First-principles data

When Fm-3m Cs2PtCl6(111) on Fm-3m SrF2(111) is calculated with r2SCAN+rVV10, the work of separation is 0.273 J/m², the shortest distance across is 2.78 Å and the interface dipole is -0.369 eV.